* Sc₄RhAu₂Ga (R3̄m), under an applied pressure of 6 GPa: PBEsol+DMFT largest lasting moment of a d shell in the paramagnet 0.030 μB, largest instantaneous moment of a d shell 1.174 μB, mass enhancement of the quasiparticles 1.008
* Mg₄Mn₃S₆Se (R3m), in the Mg₄Hg₃S₆Se lattice: PBEsol+DMFT largest lasting moment of a d shell in the paramagnet 4.830 μB, largest instantaneous moment of a d shell 4.847 μB
* Mn5Si3 (P63/mcm), Fe substituting for Mn (15-fold site), 1 in 20: PBEsol+DMFT largest lasting moment of a d shell in the paramagnet 0.981 μB, largest instantaneous moment of a d shell 2.172 μB
* Zr2WMoS8 (Pmm2): PBEsol+DMFT largest lasting moment of a d shell in the paramagnet 0.298 μB, largest instantaneous moment of a d shell 1.771 μB, mass enhancement of the quasiparticles 1.077
* Sc4Nb4SnGe3 (I4mm): PBEsol+DMFT largest lasting moment of a d shell in the paramagnet 0.090 μB, largest instantaneous moment of a d shell 1.727 μB, mass enhancement of the quasiparticles 1.035
* IrCoIn₂ (P4/mmm): PBEsol+DMFT largest lasting moment of a d shell in the paramagnet 0.513 μB, largest instantaneous moment of a d shell 1.437 μB, mass enhancement of the quasiparticles 1.973
* Mn (P63/mmc), (0001) surface, 9.9 Å film: PBEsol+DMFT largest lasting moment of a d shell in the paramagnet 0.709 μB, largest instantaneous moment of a d shell 2.285 μB, mass enhancement of the quasiparticles 1.668
* Zr₄TiCrN₆ (P3m1), oxygen at the nitrogen position (site 3 of 6), substituted fraction x = 1/24: PBEsol+DMFT largest lasting moment of a d shell in the paramagnet 1.988 μB, largest instantaneous moment of a d shell 2.491 μB